Crystal  Symmetry  Functional  Result
WMoSe4  P-6m2  PBE+D3(BJ)  volume of the unit cell 118.4 Å³; number of atoms in the cell 6
Hf5SiN8  R-3m  PBE  unit-cell volume (hexagonal axes, Z = 3) 528.0 Å³
Rb3SbSe4  I-43m  PET-OMAD-S (machine-learned potential)  unit cell volume 555.6 Å³; number of formula units Z 2
Mg3Ca  Fm-3m  PET-OMAD-S (machine-learned potential)  unit cell volume (Z = 4) 404.6 Å³; volume per atom 25.28 Å³
Ga2Al3As5  Imm2  GFN1-xTB (tight binding)  unit-cell volume 451.8 Å³; number of formula units Z 2
Zr16Al4C13S7  P3m1  r2SCAN  unit cell volume 587.2 Å³; number of formula units Z 1
In3AlSb3As  Pmm2  r2SCAN  unit cell volume 254.6 Å³; number of atoms in the cell 8
Hf2CoP  Amm2  SevenNet-0 (machine-learned potential)  unit cell volume 129.7 Å³; number of atoms in the cell 8
TaW2B6  R-3m  r2SCAN  unit cell volume (hexagonal axes) 241.2 Å³; number of atoms in the cell 27
PdCdAu2  F222  r2SCAN  volume of the unit cell 275.3 Å³; number of atoms in the cell 16
ScCd3AlO6  R3m  PBEsol  unit-cell volume (hexagonal axes, Z = 3) 435.7 Å³
Zr5Se4  I4/m  PBEsol  unit-cell volume 385.7 Å³; number of formula units Z 2
Ga2Al2N3As  Cm  SevenNet-0 (machine-learned potential)  unit-cell volume (Z = 2) 224.2 Å³; volume per atom 14.01 Å³
Cu2InGaTe4  I-4  LDA  volume of the unit cell 447.9 Å³; number of formula units Z 2
molybdenum hemicarbide (Mo2C)  P-3m1  HSE06  cell volume (3 atoms) 36.73 Å³
KMg2(BF4)F4  P2_1/m  r2SCAN  conventional cell volume (24 atoms) 323.5 Å³